DFT results

PET-MAD-S 1.6 (machine-learned potential) run on Zn4MgSr (P6/mmm) finished: frequency of the lowest Γ-point optical mode (negative values denote imaginary frequencies) = 79.03 cm^-1
r²SCAN run on V5TaC6 (C2/m) finished: DOS(E_F) = 0.42 per eV per atom
HSE run on MoMg3O6 (R3) finished: computed lowest direct bandgap = 4.02 eV
r2SCAN+U run on VCr2MnO6 (P1) finished: m_e* at 13° from [1−11] = 3.1 m0, m_e* at 18° from [1−1−1] = 4.3 m0, m_e* at 6° from [11−1] = 6.5 m0
GGA-PBEsol run on CrMo2W2C5 (Amm2) finished: mean density of states in a window of roughly ±0.4 eV centred on E_F = 0.230 states/eV per atom
r²SCAN run on La2HfN (Immm) finished: ρ = 7.511 g/cc, mean nearest-neighbour (NN) spacing = 2.379 Å, unit-cell parameter a = 3.764 Å, lattice parameter b = 4.350 Å, c = 12.70 Å, average nearest-neighbor distance at the 2-coordinate La site = 2.582 Å
r²SCAN run on FeMn2Sr3O9 (P3m1), Sc(Sr) (site 2 of 3), 1 in 9 finished: substitution energy E_sub = -1.31 eV
r2SCAN+rVV10 run on rubidium calcium chloride (I4/mcm) finished: electron effective mass for density of states calculations = 0.43 m0, CB effective density of states at 300 K = 7e+18 cm^-3, gap to the next-higher conduction band = 0.29 eV, hole mass = 3.2 m0, m*_DOS,h = 9.8 m0, valence band effective density of states N_v at 300 K = 7.7e+20 cm^-3
r²SCAN run on Zr3Ni2RhGa3 (P-62m) finished: reflectivity at 450 nm = 52 %, reflectivity at 550 nm = 55 %, reflectivity at 633 nm = 50 %, reflectivity at 650 nm = 49 %
r²SCAN run on Zn3Ag (Pmm2) finished: stiffness matrix element C44 = 49.1 GPa, stiffness matrix element C55 = 39.2 GPa, stiffness matrix element C66 = 53.2 GPa
r2SCAN+SOC run on MgCu2SiTe4 (I-42m), electrons in the conduction band (remark: The undoped crystal's own electrons and holes change the coefficient by 10 μV/K or more up to 10¹⁸ per cm³ at 900 K, and the second set's often at heavier doping and lower temperature too. Those values hang on the gap, and on giving electrons and holes the same relaxation time. r2SCAN usually makes a gap too narrow. HSE06 gives these bands a gap of 1.37 eV) finished: Seebeck coefficient (1e+18 cm⁻³ doping, 600 K) = -552 uV/K, Seebeck coefficient (1e+19 cm⁻³ doping, 600 K) = -356 uV/K, Seebeck coefficient (1e+20 cm⁻³ doping, 600 K) = -183 uV/K, Seebeck coefficient (1e+21 cm⁻³ doping, 600 K) = -89 uV/K
r2SCAN+rVV10 run on VWSe2S2 (P-6m2) finished: main component V_zz of the EFG tensor at V = -5.00 ×10²¹ V/m², η_Q(V) = 0.00, magnitude of the V quadrupole coupling constant = 6.28 MHz, highest nuclear quadrupole resonance frequency of vanadium = 1.35 MHz, main component V_zz of the EFG tensor at W = -18.9 ×10²¹ V/m², η_Q(W) = 0.00